[r2SCAN+D3(BJ)-ATM] PdMgSn in F-43m: volume of the conventional unit cell = 247.2 Å³, number of formula units Z = 4
[r2SCAN+rVV10] BaHgGeTe4 in I-4: unit-cell volume = 504.4 Å³, number of atoms in the cell = 14
[r²SCAN] Sc3MgO in Pm-3m: volume of the conventional unit cell = 89.85 Å³, number of formula units Z = 1
[GGA-PBEsol] AlB2-type VB2 in P6/mmm: unit cell volume = 22.99 Å³, number of formula units Z = 1, volume per atom = 7.663 Å³
[PET-OMat-S (machine-learned potential)] Nb2Ni3 in I4/mmm: unit cell volume (10 atoms) = 138.8 Å³
[r²SCAN] CaAuGe in Pnma: unit cell volume (12 atoms) = 252.2 Å³
[PET-OMat-S (machine-learned potential)] HfPt2 in I4/mmm: unit cell volume (Z = 2) = 104.2 Å³
[r2SCAN+rVV10] Ge2TaSe4 in P3m1: unit cell volume = 157.8 Å³, number of formula units Z = 1
[PET-OMAD-S (machine-learned potential)] palladium diantimonide (PdSb2) in Pa-3: unit cell volume (12 atoms) = 270.3 Å³
[r²SCAN] SrLaAl6 in P4/nmm: cell volume = 368.0 Å³, number of atoms in the cell = 16, volume per atom = 23.00 Å³
[SevenNet-l3i5 (machine-learned potential)] AuGaOS in P3m1: unit-cell volume = 67.12 Å³, number of formula units Z = 1
[r²SCAN] Na2HCl in R-3m: volume of the unit cell (hexagonal axes, 12 atoms) = 221.1 Å³, volume per atom = 18.42 Å³